We ran r2SCAN + SOC on As2 Ge4 Te7 in R-3m (remark: The undoped crystal's own electrons and holes change the coefficient by 10 μV/K or more up to 10¹⁸ per cm³ at 300 K, up to 10¹⁹ at 600 K and up to 10²⁰ at 900 K, and the second set's often at heavier doping and lower temperature too. Those values hang on the gap, and on giving electrons and holes the same relaxation time. r2SCAN can close a real gap) and found that its intrinsic electrical conductivity in the a direction divided by the relaxation time at 300 K is 1.1 ×10¹⁸ per Ω m s.

When Al1 S4 Ta1 in P2/m is calculated with HSE06 + SOC, the undoped electrical conductivity over relaxation time along the best-conducting direction at 300 K is 8e-05 ×10¹⁸ per Ω m s, the undoped electrical conductivity over relaxation time along the best-conducting direction at 600 K is 0.069 ×10¹⁸ per Ω m s, the undoped electrical conductivity over relaxation time along the best-conducting direction at 900 K is 0.89 ×10¹⁸ per Ω m s, the second-largest principal value of intrinsic σ/τ at 300 K is 4.8e-05 ×10¹⁸ per Ω m s, the second-largest principal value of intrinsic σ/τ at 600 K is 0.030 ×10¹⁸ per Ω m s and the second-largest principal value of intrinsic σ/τ at 900 K is 0.31 ×10¹⁸ per Ω m s.

When BeZnSi2As4 in I-4 is calculated with HSE06 + SOC, the intrinsic electrical conductivity in the a direction divided by the relaxation time at 900 K is 0.00037 ×10¹⁸ per Ω m s and the σ_cc/τ at zero doping and T = 900 K is 0.00037 ×10¹⁸ per Ω m s.

We ran HSE06 + SOC on ordered In0.25Al0.75Sb in P-43m and found that its undoped electrical conductivity over relaxation time at 600 K is 1.6e-05 ×10¹⁸ per Ω m s and its undoped electrical conductivity over relaxation time at 900 K is 0.0021 ×10¹⁸ per Ω m s.

We ran r2SCAN + SOC on Bi2 Co2 Nb1 Sc1 in Pmn21 (remark: The undoped crystal's own electrons and holes change the coefficient by 10 μV/K or more up to 10¹⁹ per cm³ at 900 K, and the second set's often at heavier doping and lower temperature too. Those values hang on the gap, and on giving electrons and holes the same relaxation time. HSE06 gives these bands a gap of 1.01 eV) and found that its undoped electrical conductivity over relaxation time at 600 K is 0.0026 ×10¹⁸ per Ω m s and its undoped electrical conductivity over relaxation time at 900 K is 0.070 ×10¹⁸ per Ω m s.

We ran HSE06 + SOC on rhombohedral lanthanum tungsten nitride and found that its intrinsic electrical conductivity in the a direction divided by the relaxation time at 900 K is 0.00013 ×10¹⁸ per Ω m s and its σ_cc/τ at zero doping and T = 900 K is 0.00015 ×10¹⁸ per Ω m s.

We ran HSE06 + SOC on Cd1 Cu2 Se2 Si1 Te2 in Fmm2 and found that its intrinsic electrical conductivity in the a direction divided by the relaxation time at 600 K is 0.00013 ×10¹⁸ per Ω m s, its intrinsic electrical conductivity in the a direction divided by the relaxation time at 900 K is 0.0098 ×10¹⁸ per Ω m s, its intrinsic b-axis conductivity normalised by the relaxation time τ at 600 K is 7e-05 ×10¹⁸ per Ω m s, its intrinsic b-axis conductivity normalised by the relaxation time τ at 900 K is 0.0048 ×10¹⁸ per Ω m s, its σ_cc/τ at zero doping and T = 600 K is 8.2e-05 ×10¹⁸ per Ω m s and its σ_cc/τ at zero doping and T = 900 K is 0.0056 ×10¹⁸ per Ω m s.

When AgInTe2 in Pna21 is calculated with r2SCAN + SOC (remark: The undoped crystal's own electrons and holes change the coefficient by 10 μV/K or more up to 10¹⁸ per cm³ at 600 K and up to 10¹⁹ at 900 K, and the second set's often at heavier doping and lower temperature too. Those values, of which some even have their sign reversed, hang on the gap, and on giving electrons and holes the same relaxation time. r2SCAN usually makes a gap too narrow. HSE06 gives these bands a gap of 0.85 eV), the intrinsic electrical conductivity in the a direction divided by the relaxation time at 300 K is 8e-05 ×10¹⁸ per Ω m s, the intrinsic electrical conductivity in the a direction divided by the relaxation time at 600 K is 0.024 ×10¹⁸ per Ω m s, the intrinsic electrical conductivity in the a direction divided by the relaxation time at 900 K is 0.20 ×10¹⁸ per Ω m s, the intrinsic b-axis conductivity normalised by the relaxation time τ at 300 K is 7.1e-05 ×10¹⁸ per Ω m s, the intrinsic b-axis conductivity normalised by the relaxation time τ at 600 K is 0.023 ×10¹⁸ per Ω m s and the intrinsic b-axis conductivity normalised by the relaxation time τ at 900 K is 0.19 ×10¹⁸ per Ω m s.

We ran HSE06 + SOC on Sr4SbNTe in Cmcm and found that its undoped electrical conductivity over relaxation time at 600 K is 8.2e-05 ×10¹⁸ per Ω m s and its undoped electrical conductivity over relaxation time at 900 K is 0.0054 ×10¹⁸ per Ω m s.

When As4 Hf1 Pd4 Ti2 in Pm is calculated with r2SCAN + SOC (remark: The undoped crystal's own electrons and holes change the coefficient by 10 μV/K or more up to 10²⁰ per cm³ at 300 K, up to 10²¹ at 600 K and up to 10²¹ at 900 K, and the second set's often at heavier doping and lower temperature too. Those values, of which some even have their sign reversed, hang on the overlap, and on giving electrons and holes the same relaxation time. r2SCAN can close a real gap. HSE06 gives these bands no gap), the undoped electrical conductivity over relaxation time along the best-conducting direction at 300 K is 20 ×10¹⁸ per Ω m s, the undoped electrical conductivity over relaxation time along the best-conducting direction at 600 K is 24 ×10¹⁸ per Ω m s, the undoped electrical conductivity over relaxation time along the best-conducting direction at 900 K is 30 ×10¹⁸ per Ω m s, the second-largest principal value of intrinsic σ/τ at 300 K is 15 ×10¹⁸ per Ω m s, the second-largest principal value of intrinsic σ/τ at 600 K is 20 ×10¹⁸ per Ω m s and the second-largest principal value of intrinsic σ/τ at 900 K is 25 ×10¹⁸ per Ω m s.

When Ag2 Hg1 S3 Se1 Sn1 in Cm is calculated with r2SCAN + SOC (remark: The undoped crystal's own electrons and holes change the coefficient by 10 μV/K or more up to 10¹⁸ per cm³ at 300 K, up to 10¹⁹ at 600 K and up to 10²⁰ at 900 K, and the second set's often at heavier doping and lower temperature too. Those values, of which some even have their sign reversed, hang on the gap, and on giving electrons and holes the same relaxation time. r2SCAN usually makes a gap too narrow. HSE06 gives these bands a gap of 0.83 eV), the undoped electrical conductivity over relaxation time at 300 K is 0.022 ×10¹⁸ per Ω m s, the undoped electrical conductivity over relaxation time at 600 K is 0.46 ×10¹⁸ per Ω m s and the undoped electrical conductivity over relaxation time at 900 K is 1.5 ×10¹⁸ per Ω m s.

When tungsten sulfoselenide in P-3m1 is calculated with HSE06 + SOC, the undoped electrical conductivity over relaxation time at 900 K is 0.0026 ×10¹⁸ per Ω m s.

When lutetium tritelluride in Cmcm is calculated with r2SCAN + SOC (remark: The undoped crystal's own electrons and holes change the coefficient by 10 μV/K or more up to 10²⁰ per cm³ at 300 K, up to 10²¹ at 600 K and up to 10²¹ at 900 K, and the second set's often at heavier doping and lower temperature too. Those values, of which some even have their sign reversed, hang on the overlap, and on giving electrons and holes the same relaxation time. r2SCAN can close a real gap), the intrinsic electrical conductivity in the a direction divided by the relaxation time at 300 K is 1000 ×10¹⁸ per Ω m s, the intrinsic electrical conductivity in the a direction divided by the relaxation time at 600 K is 1000 ×10¹⁸ per Ω m s, the intrinsic electrical conductivity in the a direction divided by the relaxation time at 900 K is 1000 ×10¹⁸ per Ω m s, the intrinsic b-axis conductivity normalised by the relaxation time τ at 300 K is 4.1 ×10¹⁸ per Ω m s, the intrinsic b-axis conductivity normalised by the relaxation time τ at 600 K is 4.3 ×10¹⁸ per Ω m s and the intrinsic b-axis conductivity normalised by the relaxation time τ at 900 K is 4.5 ×10¹⁸ per Ω m s.

When ZrTi2Ni9 in R-3m is calculated with HSE06 + SOC, the undoped electrical conductivity over relaxation time at 300 K is 120 ×10¹⁸ per Ω m s, the undoped electrical conductivity over relaxation time at 600 K is 130 ×10¹⁸ per Ω m s and the undoped electrical conductivity over relaxation time at 900 K is 130 ×10¹⁸ per Ω m s.

When BaAg2SiTe3S in Cm is calculated with HSE06 + SOC, the undoped electrical conductivity over relaxation time along the best-conducting direction at 600 K is 1.3e-05 ×10¹⁸ per Ω m s, the undoped electrical conductivity over relaxation time along the best-conducting direction at 900 K is 0.0016 ×10¹⁸ per Ω m s, the second-largest principal value of intrinsic σ/τ at 600 K is 1.2e-05 ×10¹⁸ per Ω m s, the second-largest principal value of intrinsic σ/τ at 900 K is 0.0015 ×10¹⁸ per Ω m s, the undoped conductivity-to-relaxation-time ratio in the third most conductive principal direction at 600 K is 9.2e-06 ×10¹⁸ per Ω m s and the undoped conductivity-to-relaxation-time ratio in the third most conductive principal direction at 900 K is 0.0010 ×10¹⁸ per Ω m s.

We ran HSE06 + SOC on Ag1 Ca1 Sb1 in Pnma and found that its intrinsic electrical conductivity in the a direction divided by the relaxation time at 300 K is 0.0013 ×10¹⁸ per Ω m s, its intrinsic electrical conductivity in the a direction divided by the relaxation time at 600 K is 0.076 ×10¹⁸ per Ω m s, its intrinsic electrical conductivity in the a direction divided by the relaxation time at 900 K is 0.38 ×10¹⁸ per Ω m s, its intrinsic b-axis conductivity normalised by the relaxation time τ at 300 K is 0.0048 ×10¹⁸ per Ω m s, its intrinsic b-axis conductivity normalised by the relaxation time τ at 600 K is 0.29 ×10¹⁸ per Ω m s and its intrinsic b-axis conductivity normalised by the relaxation time τ at 900 K is 1.4 ×10¹⁸ per Ω m s.